SCAN run on hcp Sc (P63/mmc) finished: unit cell volume = 49.78 Å³, number of atoms in the cell = 2, volume per atom = 24.89 Å³
PBEsol run on K₃Br₂Cl (Cmcm, orthorhombic) finished: unit cell volume = 806.5 Å³, number of atoms in the cell = 24
r²SCAN run on Nb4FeP (I422) finished: unit cell volume (Z = 2) = 189.6 Å³
r²SCAN run on Fe₂YGeSi (I4mm, tetragonal) (remark: doubtful: it relaxed to a cell whose proportions differ from the given one's by over 8%) finished: unit cell volume (Z = 2) = 161.1 Å³
rev-vdW-DF2 run on AuYTe₂ (C2/m, monoclinic) finished: unit cell volume = 255.4 Å³, number of formula units Z = 2, volume per atom = 31.93 Å³
r²SCAN run on CaSrN₂H (P1̄, triclinic) finished: unit cell volume = 162.1 Å³, number of atoms in the cell = 10
PBE run on WTbB₄ (Cmmm, orthorhombic) finished: unit cell volume = 256.8 Å³, number of formula units Z = 4
optB86b-vdW run on Tl₂Se₃ (C2/c, monoclinic) finished: unit cell volume (20 atoms) = 551.2 Å³, volume per atom = 27.56 Å³
r²SCAN run on TiGeSi (Imm2, orthorhombic) finished: unit cell volume (6 atoms) = 89.83 Å³
LDA run on MgCdGa4O8 (F-43m) finished: unit cell volume = 604.8 Å³, number of formula units Z = 4
SCAN run on AgW₃ (Pm3̄m, cubic) finished: unit cell volume (Z = 1) = 61.81 Å³
rev-vdW-DF2 run on ReTaTe₄ (P6̄m2, hexagonal) finished: unit cell volume = 156.5 Å³, number of formula units Z = 1, volume per atom = 26.08 Å³
r²SCAN run on Bi₇PbNaSi₆O₂₄ (P3, trigonal) finished: unit cell volume = 562.4 Å³, number of formula units Z = 1
PET-OMat-S+D3(BJ) (machine-learned potential) run on Ba₅Se₄Te (I4/m, tetragonal) finished: unit cell volume = 748.5 Å³, number of formula units Z = 2
PBEsol run on Bi2GeN2O2 (P-3m1) finished: unit cell volume (7 atoms) = 119.5 Å³, volume per atom = 17.08 Å³
PET-OMAD-S (machine-learned potential) run on Ge₃Si₂C (I4̄m2, tetragonal) finished: unit cell volume = 214.3 Å³, number of formula units Z = 2
r2SCAN+rVV10 run on SrKCl₃ (Pnma, orthorhombic) finished: unit cell volume (20 atoms) = 617.0 Å³, volume per atom = 30.85 Å³
r²SCAN run on ScYGe (Cmcm, orthorhombic) finished: unit cell volume (Z = 4) = 282.4 Å³, volume per atom = 23.53 Å³
PBEsol run on bct Sn (I4/mmm, tetragonal) finished: unit cell volume = 52.42 Å³, number of atoms in the cell = 2
r2SCAN+D4 run on CuSi2O5 (Ama2) finished: unit cell volume (Z = 4) = 463.0 Å³
PET-OMat-S (machine-learned potential) run on Sn₅PbLa₂ (Pmmm, orthorhombic) finished: unit cell volume = 227.4 Å³, number of formula units Z = 1
r2SCAN+rVV10 run on Al₃ZnCo₂ (P4/mmm, tetragonal) finished: unit cell volume (6 atoms) = 74.50 Å³
r2SCAN+rVV10 run on MgCa₂H₂O₂ (I4/mmm, tetragonal) finished: unit cell volume = 180.5 Å³, number of atoms in the cell = 14
PET-OMat-S (machine-learned potential) run on ZrWFe2 (P4/mmm) finished: unit cell volume = 59.04 Å³, number of atoms in the cell = 4